Simulation summary

r²SCAN predicts that Ni₂Pr₆N (C2/m) (remark: 4f moments left out; the magnetic order is undecided) has a total spin moment per formula unit of 0.60 μB.
r2SCAN+rVV10 predicts that Ni3GeBiS2 (C2/m) has a total spin moment per formula unit of 0.00 μB.